Calculated properties

According to rev-vdW-DF2, inverse spinel Ga₂CoO₄ (Imma) has a ΔEf of -1.62 eV/atom. According to DFT (r2SCAN), a random alloy of Ni0.5Fe0.5Al (Pm-3m) has a ΔEf of -0.43 eV/atom. According to r2SCAN+U, the calcium cobalt oxide Ca₃Co₂O₇ (Cc) has a ΔEf of -2.13 eV/atom. According to DFT (r2SCAN), the potassium silver cadmium fluoride KAg₂Cd₂F₇ (Imm2) has a ΔEf of -2.06 eV/atom. At the vdW-DF-cx level, BaFe2Se3 (Pnma) shows a ΔEf of -0.86 eV/atom. At the rSCAN level, the indium gallium arsenide InGa₃As₄ (R3m) (remark: doubtful: it includes the strain energy of another functional's geometry) shows a ΔEf of -0.42 eV/atom. According to SevenNet-l3i5 (machine-learned potential), PbScO₂Cl (I4mm) has a ΔEf of -2.16 eV/atom. At the hybrid DFT (HSE06) level, ZnGeO₃ (R32) shows a ΔEf of -1.58 eV/atom.